{"formula": "In₃Te₄Y", "sg": "R-3m", "xc": "r2SCAN+rVV10", "perceptual lightness L*": 71, "redness (a*)": -2, "colour coordinate b*": -7, "chroma C*": 8}
{"formula": "P₂Ti", "sg": "Pnma", "xc": "DFT-r2SCAN", "perceptual lightness L*": 77, "redness (a*)": -2, "colour coordinate b*": -1, "chroma C*": 2}
{"formula": "BaNiCuGe2", "sg": "I-4m2", "xc": "DFT-r2SCAN", "perceptual lightness L*": 72, "redness (a*)": 9, "colour coordinate b*": 4, "chroma C*": 10}
{"formula": "Au₃SnY₄", "sg": "Pmm2", "xc": "DFT-r2SCAN", "perceptual lightness L*": 76, "redness (a*)": -2, "colour coordinate b*": 7, "chroma C*": 7}
{"formula": "Pd₄Pt₄Sn", "sg": "I4/mmm", "xc": "DFT-r2SCAN", "perceptual lightness L*": 85, "redness (a*)": 0.00, "colour coordinate b*": 4, "chroma C*": 4}
{"formula": "B₂NbRh₅Sc₂", "sg": "P4/mbm", "xc": "DFT-r2SCAN", "perceptual lightness L*": 77, "redness (a*)": 0.00, "colour coordinate b*": 0.00, "chroma C*": 0.00}
{"formula": "HfCu6Zn6", "sg": "Immm", "xc": "DFT-r2SCAN", "perceptual lightness L*": 86, "redness (a*)": -1, "colour coordinate b*": 13, "chroma C*": 13}
{"formula": "Li₃PPt₂", "sg": "I4₁/amd", "xc": "DFT-r2SCAN", "perceptual lightness L*": 77, "redness (a*)": -1, "colour coordinate b*": -3, "chroma C*": 3}
{"formula": "AgAuPt₂", "sg": "C2/m", "xc": "DFT-r2SCAN", "perceptual lightness L*": 83, "redness (a*)": 1, "colour coordinate b*": 5, "chroma C*": 5}
{"formula": "CaAgSb", "sg": "P63/mmc", "xc": "r2SCAN+rVV10", "perceptual lightness L*": 78, "redness (a*)": -2, "colour coordinate b*": -3, "chroma C*": 4}
{"formula": "AgBr₄Po", "sg": "Cccm", "xc": "r2SCAN+rVV10", "perceptual lightness L*": 69, "redness (a*)": 8, "colour coordinate b*": 23, "chroma C*": 24}
{"formula": "CuGa₅In", "sg": "P4/mmm", "xc": "DFT-r2SCAN", "perceptual lightness L*": 95, "redness (a*)": -1, "colour coordinate b*": 0.00, "chroma C*": 1}
{"formula": "Hf2ZrIrAu2Al3", "sg": "Amm2", "xc": "DFT-r2SCAN", "perceptual lightness L*": 75, "redness (a*)": 0.00, "colour coordinate b*": 3, "chroma C*": 3}
{"formula": "Hf₄NO", "sg": "I4₁md", "xc": "DFT-r2SCAN", "perceptual lightness L*": 70, "redness (a*)": 2, "colour coordinate b*": -2, "chroma C*": 3}
{"formula": "AlB₂Cr₂", "sg": "P4/mbm", "xc": "DFT-r2SCAN", "perceptual lightness L*": 81, "redness (a*)": -3, "colour coordinate b*": 7, "chroma C*": 8}
{"formula": "CFeMgRh₂", "sg": "P4/mmm", "xc": "DFT-r2SCAN", "perceptual lightness L*": 76, "redness (a*)": 1, "colour coordinate b*": -1, "chroma C*": 2}
{"formula": "Ag₇Ga₅Y", "sg": "Imm2", "xc": "DFT-r2SCAN", "perceptual lightness L*": 87, "redness (a*)": 0.00, "colour coordinate b*": 4, "chroma C*": 4}
{"formula": "Hf2Pd2Ge", "sg": "P4/mbm", "xc": "DFT-r2SCAN", "perceptual lightness L*": 80, "redness (a*)": 2, "colour coordinate b*": 3, "chroma C*": 3}
{"formula": "YPd2Zn2", "sg": "I4/mmm", "xc": "DFT-r2SCAN", "perceptual lightness L*": 84, "redness (a*)": 3, "colour coordinate b*": 17, "chroma C*": 17}
{"formula": "Co₃Pd", "sg": "I4/mmm", "xc": "DFT-r2SCAN", "perceptual lightness L*": 84, "redness (a*)": 3, "colour coordinate b*": -1, "chroma C*": 3}
{"formula": "CuPt₆Y", "sg": "P4/mmm", "xc": "DFT-r2SCAN", "perceptual lightness L*": 81, "redness (a*)": 1, "colour coordinate b*": -2, "chroma C*": 2}
{"formula": "PtSn₂Y", "sg": "P4/nmm", "xc": "DFT-r2SCAN", "perceptual lightness L*": 77, "redness (a*)": 0.00, "colour coordinate b*": 3, "chroma C*": 3}
{"formula": "Mg₂Sc₃", "sg": "P4/mmm", "xc": "DFT-r2SCAN", "perceptual lightness L*": 80, "redness (a*)": -4, "colour coordinate b*": 2, "chroma C*": 5}
{"formula": "CMg₂OSc₆", "sg": "Fm-3m", "xc": "DFT-r2SCAN", "perceptual lightness L*": 73, "redness (a*)": 3, "colour coordinate b*": 2, "chroma C*": 4}
{"formula": "VWMo", "sg": "C2/m", "xc": "DFT-r2SCAN", "perceptual lightness L*": 80, "redness (a*)": 1, "colour coordinate b*": -1, "chroma C*": 1}
{"formula": "B₂C₂Tm", "sg": "P4/mbm", "xc": "DFT-r2SCAN", "perceptual lightness L*": 63, "redness (a*)": 16, "colour coordinate b*": 15, "chroma C*": 22}
{"formula": "HfInPd₂", "sg": "P4/mmm", "xc": "DFT-r2SCAN", "perceptual lightness L*": 76, "redness (a*)": 3, "colour coordinate b*": 12, "chroma C*": 13}
{"formula": "tetragonal Si₃Ta₅", "xc": "DFT-r2SCAN", "perceptual lightness L*": 78, "redness (a*)": 1, "colour coordinate b*": 2, "chroma C*": 2}
{"formula": "Al₇Cu₂Sc₃", "sg": "R-3m", "xc": "DFT-r2SCAN", "perceptual lightness L*": 81, "redness (a*)": 1, "colour coordinate b*": 0.00, "chroma C*": 1}
{"formula": "In₄LaZn", "sg": "P2₁/m", "xc": "DFT-r2SCAN", "perceptual lightness L*": 85, "redness (a*)": 0.00, "colour coordinate b*": -1, "chroma C*": 1}
{"formula": "C₂RuU₂", "sg": "I4/mmm", "xc": "DFT-r2SCAN", "perceptual lightness L*": 78, "redness (a*)": 0.00, "colour coordinate b*": 0.00, "chroma C*": 0.00}
{"formula": "Fe₂MoNi", "sg": "P4/mmm", "xc": "DFT-r2SCAN", "perceptual lightness L*": 85, "redness (a*)": 1, "colour coordinate b*": -1, "chroma C*": 2}